Calculated properties

La2Sr (space group I4/mmm) by r²SCAN+SOC -> volume 42.6 Å³/atom
HfSSe, 2D sheet by rev-vdW-DF2 -> ionization energy 6.05 eV
MoTi4Te4 (space group I4/m) by r2SCAN meta-GGA -> mean Bader basin volume (Ti) 12.0 Å³, mean Bader basin volume (Mo) 18.9 Å³, mean Bader basin volume (Te) 35.0 Å³
Al3Sr2Si (space group R-3m) by r2SCAN meta-GGA -> absorption of a small sphere in water (400 to 700 nm) 16 μm²/μm³, absorption of a small sphere in water (700 to 1350 nm) 4.3 μm²/μm³
NbGa5La3O14 (space group C2) by r2SCAN meta-GGA (remark: elastically unstable) -> elastic constant (C44) 32.7 GPa, elastic constant (C55) 48.8 GPa, elastic constant (C66) 16.4 GPa, elastic constant (C15) -5.8 GPa, elastic constant (C25) 7.5 GPa, elastic constant (C35) 0.4 GPa
NaK2BO3 (space group C2) by r2SCAN meta-GGA -> energy above hull 16 meV/atom, cohesive energy 4.61 eV/atom, density 2.47 g/cm³
Sn2Ba6P (space group P21/c) by r2SCAN meta-GGA -> elastic constant (C44) 12.4 GPa, elastic constant (C55) 9.9 GPa, elastic constant (C66) 11.8 GPa, elastic constant (C15) -0.3 GPa, elastic constant (C25) 0.4 GPa, elastic constant (C35) 0.9 GPa
SnPd7Te2 (space group I4/mmm) by r2SCAN meta-GGA -> width of hyperbolic range 0.00 eV, mean interband ε2 from 800 to 2500 nm 42
ScErS3 (space group Pnma), at 600 kelvin by r2SCAN meta-GGA -> lattice thermal conductivity 1.1 W/(m K), isotopically pure lattice thermal conductivity 1.1 W/(m K), lattice thermal conductivity in 100 nm grains 1.0 W/(m K), lattice thermal diffusivity 0.57 mm²/s, isochoric heat capacity 1.93 MJ/(m³ K), heat capacity weighted anharmonic linewidth percent of frequency 6.3
Pt6ZrMg (space group P4/mmm) by r2SCAN meta-GGA -> formation energy -0.90 eV/atom
ordered K0.5Na1.5AuP (space group Pm) by HSE06 hybrid DFT -> calculated band gap 0.95 eV
MgCa2O3 (space group Immm), under 3 GPa pressure by rigid-ion Morse (force field) -> volume 12.1 Å³/atom
UNa3S4 (space group Cmmm) by r2SCAN meta-GGA -> electrons per atom (filled shells, U 6d) 2.6, electrons per atom (filled shells, U 5f) 2.8, band centre from the valence band top (filled shells, U 5f) -0.79 eV, electrons per atom (filled shells, S 3p) 4.7, band centre from the valence band top (filled shells, S 3p) -1.72 eV
ordered Sr0.5Ca1.5CuO3 (space group Cm) by r2SCAN meta-GGA -> rms displacement at 298 K (Sr, a) 0.065 Å, rms displacement at 298 K (Sr, b) 0.072 Å, rms displacement at 298 K (Sr, c) 0.070 Å, rms displacement at 298 K (Ca, a) 0.070 Å, rms displacement at 298 K (Ca, b) 0.084 Å, rms displacement at 298 K (Ca, c) 0.077 Å
V2NiS5 (space group Cmcm) by HSE06 hybrid DFT -> sizes of the largest moments within atomic spheres (V) 0.96 μB, sizes of the largest moments within atomic spheres (S) 0.15 μB
K3V5O14 (space group P-1), temperature: 300 by r²SCAN+rVV10 -> lattice thermal conductivity along c at 300 K by the Boltzmann equation in r2SCAN 0.61 W/(m K)